Computed values

ZnNiSr (space group P-6m2) | r2SCAN | nearest neighbours (Ni–Zn) 2.41 Å | nearest neighbours (Sr–Ni) 3.27 Å
NpCeNa₂Te₄ (space group P2/m) | r²SCAN+rVV10 | nearest neighbours (Np–Te) 3.17 Å | nearest neighbours (Ce–Te) 3.19 Å | nearest neighbours (Na–Te) 3.23 Å
lithium iron phosphate hydroxide (LiFe(PO₄)(OH)) (space group P-1), at 300 kelvin | r²SCAN+U | frequency below which heat is carried (50%) 78 cm-1 | frequency below which heat is carried (90%) 176 cm-1
AlGaSr₂Se₅ (space group Cmc2₁), nitrogen atom occupying a selenium lattice site (N_Se), 4a (0, 0.31, 0.29) | r²SCAN+rVV10 with HSE06 band edges | unpaired electrons (charge +2) 1 | unpaired electrons (charge +1) 0.00 | unpaired electrons (charge 0) 1 | unpaired electrons (charge -1) 0.00